r2SCAN+SOC run on Mo3Nb4V2 (P-3m1) finished: cell volume V (9 atoms) = 144.9 Å³
PBE+U run on Cs2CoC2O6 (Fdd2) finished: volume of the unit cell (88 atoms) = 1661 Å³
GGA-PBE run on B4NScY2 (R-3m) finished: volume of the conventional unit cell (hexagonal axes) = 286.3 Å³, number of atoms in the cell = 24
PET-MAD-S 1.6 (machine-learned potential) run on Au3Sc (Pmmn) finished: unit cell volume = 144.8 Å³, number of formula units Z = 2
r2SCAN+rVV10 run on HfSSe3W (P3m1) finished: unit-cell volume = 132.2 Å³, number of atoms in the cell = 6
r²SCAN run on GaIr (P63/mmc) finished: conventional cell volume (Z = 2) = 62.75 Å³
LDA run on Cu2HfTi3 (P4mm) finished: volume of the conventional unit cell = 90.67 Å³, number of formula units Z = 1, volume per atom = 15.11 Å³
r²SCAN run on CsO6Rh3 (P-4) finished: unit-cell volume (40 atoms) = 601.2 Å³